{"formula": "EuRh3B2", "sg": "P6/mmm", "xc": "r2SCAN meta-GGA", "largest atomic moment [μB]": 6.74, "magnetisation [T]": 1.01, "size of the spin polarisation at Fermi level [%]": 41, "lead of parallel spins over the best other order [meV per magnetic atom]": 11, "observed": "EuRh3B2 (phase not stated): saturation moment per atom = 0.0933 μB (ground state)"}